{"compound": "tetragonal AgBGeSe4", "space_group": "I-4, No. 82", "method": "vdW-DF2", "onset of strong absorption (10 per μm) [eV]": 1.238, "reflectance at 589 nm [%]": 31.57, "refractive index at 589 nm": 2.478, "extinction coefficient at 589 nm": 1.546, "refractive index at 193 nm": 1.761, "extinction coefficient at 193 nm": 1.747}
{"compound": "PbF2 (110) [Fm-3m]/ScNbO4 (110) [P2/c] heterostructure", "method": "r2SCAN+rVV10 with HSE06 band edges", "valence offset (film less substrate) [eV]": 0.0400, "conduction offset (film less substrate) [eV]": 0.332}
{"compound": "YScCS", "space_group": "R3m", "system": "Pb substituting for Y, 1 in 13", "method": "PET-MAD-S 1.6 (machine-learned potential)", "substitution energy [eV]": 3.92}
{"compound": "monoclinic Co2AsO4Cl", "space_group": "P2_1/m, No. 11", "system": "point defect Ge(As), sublattice concentration 1/4", "method": "vdW-DF-cx", "remark": "doubtful: it includes the strain energy of another functional's geometry", "substitution energy [eV]": -1.43}
{"compound": "triclinic Rb2Na4P6O18·6H2O", "space_group": "P-1, No. 2", "method": "r2SCAN meta-GGA", "gap slope with pressure [meV/GPa]": 122, "theoretical gap slope with log volume [eV]": -3.17, "theoretical least direct gap slope with log volume [eV]": -3.20, "hydrostatic bulk modulus [GPa]": 25.9}
{"compound": "Sc10Ge3Bi3", "space_group": "P-62m", "method": "r2SCAN meta-GGA", "magnetic moment [μB/atom]": 0.00}
{"compound": "cubic ZrS2 (zirconium disulfide)", "space_group": "Fm-3m, No. 225", "method": "r2SCAN meta-GGA", "density [g/cm³]": 4.216, "mean distance to the nearest neighbour [Å]": 2.709, "lattice constant a [Å]": 6.255, "mean distance from Zr to its 8 nearest neighbours [Å]": 2.709, "lab value": "ZrS2 (phase not stated): density 3.87 g/cm³ (hexagonal)"}
{"compound": "monoclinic In2Se5", "space_group": "Cc, No. 9", "method": "r2SCAN and r2SCAN+rVV10", "remark": "signs depend on the cell's orientation", "Pockels coefficient (r11) [pm/V]": 9.52, "Pockels coefficient (r31) [pm/V]": -2.45, "Pockels coefficient (r53) [pm/V]": -1.09, "Pockels coefficient (r23) [pm/V]": 0.84, "Pockels coefficient (r21) [pm/V]": -0.67, "Pockels coefficient (r62) [pm/V]": 0.57}
{"compound": "Ti4Ta2Si3C3", "space_group": "C2/c", "method": "r2SCAN meta-GGA", "theoretical band gap [eV]": 0.00}
{"compound": "KMo3S3", "space_group": "P63/m", "system": "holes", "method": "r2SCAN + spin-orbit coupling", "remark": "The undoped crystal's own electrons and holes change the coefficient by 10 μV/K or more up to 10²⁰ per cm³ at 300 K, up to 10²⁰ at 600 K and up to 10²⁰ at 900 K, and the second set's often at heavier doping and lower temperature too. Those values, of which some even have their sign reversed, hang on the overlap, and on giving electrons and holes the same relaxation time. r2SCAN can close a real gap. HSE06 gives these bands no gap", "highest power factor over relaxation time (600 K) [×10¹⁰ W/(m K² s)]": 0.90, "highest power factor over relaxation time (900 K) [×10¹⁰ W/(m K² s)]": 0.15}
{"compound": "triclinic RbHg2Br4", "space_group": "P1, No. 1", "method": "r2SCAN+rVV10", "nearest neighbours (Hg–Br) [Å]": 2.54, "nearest neighbours (Hg–Hg) [Å]": 2.60, "nearest neighbours (Rb–Br) [Å]": 3.35}
{"compound": "tetragonal Sr2CrPd3As4", "space_group": "P-4m2, No. 115", "method": "r2SCAN meta-GGA", "log moment slope with log volume": 0.61, "hydrostatic bulk modulus [GPa]": 86.8}
{"compound": "Al (111) [Fm-3m]/HoRh (110) [Pm-3m] interface", "method": "r2SCAN+rVV10", "work of separation [J/m²]": 2.66, "shortest distance across [Å]": 2.40, "contact potential [eV]": 0.309}
{"compound": "cubic KUS3", "space_group": "Pm-3m, No. 221", "method": "r2SCAN+rVV10", "electron effective mass [m_e]": 3.40}
{"compound": "monoclinic HgZnSe2", "space_group": "Cm, No. 8", "system": "under 2 GPa pressure", "method": "WC", "volume [Å³/atom]": 25.4}
{"compound": "hexagonal ZrSe2 (zirconium diselenide)", "space_group": "P6_3mc, No. 186", "method": "HSE06+D3", "electron effective mass [m_e]": 0.56}